GaNiNd$_{3}$S$_{7}$ (space group P6$_{3}$, hexagonal) was studied in r²SCAN, where its constant-volume heat capacity at 50 K equals 76 J/(mol K), its constant-volume heat capacity at 100 K equals 168 J/(mol K), its constant-volume heat capacity at 200 K equals 250 J/(mol K), its constant-volume heat capacity at 298 K equals 275 J/(mol K), its constant-volume heat capacity at 600 K equals 293 J/(mol K) and its constant-volume heat capacity at 1000 K equals 296 J/(mol K). Within r2SCAN+rVV10, Rh$_{2}$PtTe$_{6}$ (space group P-31m, trigonal) is found to have a hull distance of 12 meV/atom, an energy of cohesion of 4.10 eV/atom, a total DOS at the Fermi energy of 0.37 per eV per atom, a band-structure Sommerfeld coefficient γ$_{band}$ of 7.92 mJ/(mol K²), a crystal density of 8.84 g cm⁻³ and an energy of formation including the spin-orbit interaction of -0.449 eV/atom. IrRuGe$_{2}$ (space group Pmc2$_{1}$, orthorhombic) was studied in r²SCAN, where its hull distance equals 25 meV/atom, its energy of cohesion equals 5.58 eV/atom, its total DOS at the Fermi energy equals 0.30 per eV per atom, its band-structure Sommerfeld coefficient γ$_{band}$ equals 2.84 mJ/(mol K²), its crystal density equals 12.23 g cm⁻³ and its energy of formation including the spin-orbit interaction equals -0.268 eV/atom. Ag$_{2}$Pt$_{7}$Ni$_{5}$Ir$_{2}$ (space group I-42m, tetragonal) was studied in PBEsol+DMFT, where its electronic specific heat coefficient equals 74.56 mJ/(mol K²). Within r²SCAN, LaCN$_{2}$F (space group Cmcm, orthorhombic) is found to have a vibrational entropy at 50 K of 7.0 J/(mol K), a vibrational entropy at 100 K of 28.0 J/(mol K), a vibrational entropy at 200 K of 71.0 J/(mol K), a vibrational entropy at 298 K of 104.5 J/(mol K), a vibrational entropy at 600 K of 174.5 J/(mol K) and a vibrational entropy at 1000 K of 232.0 J/(mol K). Within PET-OMAD-S (machine-learned potential), CaSr$_{2}$S$_{3}$ (space group P-3m1, trigonal) is found to have an entropy (298.15 K) of 195.18 J/(mol K). ZnRh$_{2}$Ca$_{8}$ (space group Cm, monoclinic) was studied in r²SCAN, where its hull distance equals 68 meV/atom, its energy of cohesion equals 2.85 eV/atom, its total DOS at the Fermi energy equals 0.57 per eV per atom, its band-structure Sommerfeld coefficient γ$_{band}$ equals 14.7 mJ/(mol K²) and its crystal density equals 2.95 g cm⁻³. anti-Th3P4-type La$_{4}$Sb$_{3}$ was studied in ab initio molecular dynamics (r2SCAN+rVV10, at a learned potential's melting point), where its latent heat of melting from ab initio MD equals 207.9 kJ/mol, its (V$_{liquid}$ − V$_{solid}$)/V$_{solid}$ at T$_{m}$ equals 7.1 %, its volume per atom of the crystalline phase at the predicted melting temperature (DFT-MD) equals 35.94 A^3/atom, its mass density of the liquid phase from first-principles molecular dynamics at the computed melting point equals 5.67 g cm⁻³, its mean self-diffusion coefficient D of the liquid at the calculated melting temperature from ab initio molecular dynamics equals 1.9 10⁻⁵ cm²/s and its electronic density of states at the Fermi energy, N(E$_{F}$), in the molten state at the predicted melting temperature (ab initio MD) equals 0.89 per eV and atom. Within r2SCAN+rVV10, harmonic, ScAsTe (space group P4/nmm, tetragonal) is found to have an upper-to-lower edge frequency ratio of the lowest phonon band gap (r2SCAN, 1 if no gap) of 1.14, a r2SCAN ZPE of 27.1 meV/atom and a phonon entropy at 298 K calculated with r2SCAN of 108.0 J/(mol K). pyrochlore Ta$_{2}$Ca$_{2}$O$_{7}$ was studied in r2SCAN, quasi-harmonic to first order, at constant pressure, with the electrons' part, if any, where its C$_{p}$(300 K) from r2SCAN equals 217 J/(mol K). Within r²SCAN, Fe$_{8}$Sc$_{3}$Y (space group R3m, rhombohedral) is found to have a hull distance of 24 meV/atom, an energy of cohesion of 4.56 eV/atom, a total DOS at the Fermi energy of 0.85 per eV per atom, a band-structure Sommerfeld coefficient γ$_{band}$ of 24.1 mJ/(mol K²) and a crystal density of 6.15 g cm⁻³. Within r²SCAN, Sn$_{4}$Ir$_{7}$B$_{3}$ (space group P6$_{3}$/m, hexagonal) is found to have a hull distance of 0.0 meV/atom, an energy of cohesion of 6.12 eV/atom, a total DOS at the Fermi energy of 0.39 per eV per atom, a band-structure Sommerfeld coefficient γ$_{band}$ of 12.9 mJ/(mol K²), a crystal density of 14.53 g cm⁻³ and an energy of formation including the spin-orbit interaction of -0.278 eV/atom. Within PBEsol+DMFT, ZrTaVSi6 (space group P2) is found to have an electronic specific heat coefficient of 6.048 mJ/(mol K²). Within PET-MAD, harmonic, on a structure that the potential relaxed and DFT didn't, InBa$_{2}$F$_{7}$ (space group P2$_{1}$/c, monoclinic) is found to have a MLIP ratio of the top to the bottom of the first phonon gap (1 if gapless) of 1.03, a zero-point energy from a machine-learned potential of 40.9 meV/atom and a vibrational entropy at 298 K from a machine-learning potential of 289 J/(mol K). Ba4AuGa (space group P4/mmm) was studied in r2SCAN+rVV10, where its hull distance equals 15 meV/atom, its energy of cohesion equals 3.05 eV/atom, its total DOS at the Fermi energy equals 0.73 per eV per atom, its band-structure Sommerfeld coefficient γ$_{band}$ equals 10.38 mJ/(mol K²), its crystal density equals 5.37 g cm⁻³ and its energy of formation including the spin-orbit interaction equals -0.420 eV/atom. Sb$_{2}$OF$_{8}$ (space group C2/c, monoclinic) was studied in r2SCAN+rVV10, harmonic, at constant volume, where its lattice specific heat at 298 K in the harmonic approximation (r2SCAN) equals 217 J/(mol K). γ-TiCu (space group P4/nmm) (-3% biaxial strain in the (110) plane) was studied in PBEsol+DMFT, where its electronic specific heat coefficient equals 3.050 mJ/(mol K²). As measured, unstrained Cu0.5Ti0.5 (alloy, amorphous) has a Sommerfeld coefficient of 4.24 mJ/(mol K²) (melt-spun ribbon, pulse calorimetry). Within r2SCAN, quasi-harmonic to first order, at constant pressure, with the electrons' part, if any, BaSi4O9 (space group P321) is found to have a C$_{p}$(300 K) from r2SCAN of 217 J/(mol K). ScCu4Al (space group Cmmm) (element: Sc) was studied in r2SCAN, harmonic, at constant volume, where its lattice specific heat at 298 K in the harmonic approximation (r2SCAN) equals 138.6 J/(mol K). Within r²SCAN, GaCo$_{5}$Sc$_{2}$B$_{2}$ (space group P4/mbm, tetragonal) is found to have a hull distance of 0.0 meV/atom, an energy of cohesion of 5.16 eV/atom, a total DOS at the Fermi energy of 0.22 per eV per atom, a band-structure Sommerfeld coefficient γ$_{band}$ of 5.3 mJ/(mol K²) and a crystal density of 7.13 g cm⁻³. Al$_{2}$La$_{2}$Si (space group Cmcm, orthorhombic) was studied in r²SCAN, where its hull distance equals 3 meV/atom, its energy of cohesion equals 4.61 eV/atom, its total DOS at the Fermi energy equals 0.40 per eV per atom, its band-structure Sommerfeld coefficient γ$_{band}$ equals 4.70 mJ/(mol K²) and its crystal density equals 4.67 g cm⁻³. AgCu$_{2}$Pd$_{5}$ (space group I4/mmm, tetragonal) was studied in r²SCAN, where its hull distance equals 30 meV/atom, its energy of cohesion equals 3.95 eV/atom, its total DOS at the Fermi energy equals 0.62 per eV per atom, its band-structure Sommerfeld coefficient γ$_{band}$ equals 11.76 mJ/(mol K²) and its crystal density equals 11.06 g cm⁻³. Cu$_{6}$ZrY$_{2}$ (space group P6/mmm, hexagonal) was studied in r²SCAN, where its hull distance equals 62 meV/atom, its energy of cohesion equals 4.31 eV/atom, its total DOS at the Fermi energy equals 0.64 per eV per atom, its band-structure Sommerfeld coefficient γ$_{band}$ equals 13.68 mJ/(mol K²) and its crystal density equals 7.02 g cm⁻³. IrYCaO$_{6}$ (space group P-31c, trigonal) was studied in r²SCAN, where its hull distance equals 119 meV/atom, its energy of cohesion equals 5.45 eV/atom, its total DOS at the Fermi energy equals 0.38 per eV per atom, its band-structure Sommerfeld coefficient γ$_{band}$ equals 8.01 mJ/(mol K²), its crystal density equals 5.62 g cm⁻³ and its energy of formation including the spin-orbit interaction equals -2.082 eV/atom.